| Compound | Symmetry | Functional | Calculated direct gap Eg^dir [eV] |
|---|---|---|---|
| C8H18MnN16O6 | P-1 | DFT-HSE06 | 3.27 |